Crystal	Symmetry	Method	Remark	Result
amorphous Ge5S81Te14	-	r2SCAN+rVV10	a learned potential made the glass	density ρ 2.799 g/cm3; Young's modulus 10.740 GPa; mean coordination number 2.124; mean bond length ⟨d⟩ 2.217 angstrom; per-atom formation energy 0.061 eV per atom
tetragonal Mo2NH	I4_1/amd	r2SCAN meta-GGA	-	density ρ 9.14 g/cm3; atomization energy per atom 4.79 eV per atom; total DOS at the Fermi energy 0.469 per eV per atom
monoclinic LaTaO4	P21/c	r2SCAN meta-GGA	-	density ρ 7.78 g/cm3; decomposition energy ΔEd (compound minus competing phases) -54 meV atom⁻¹; atomization energy per atom 7.40 eV per atom
orthorhombic ZrFe5B2	Immm	r2SCAN meta-GGA	-	density ρ 7.276 g/cm3; mean NN distance 2.231 angstrom; lattice parameter a 3.207 angstrom; unit-cell parameter b 6.586 angstrom; c lattice constant 8.473 angstrom; mean Zr-site bond distance (CN = 20) 2.973 angstrom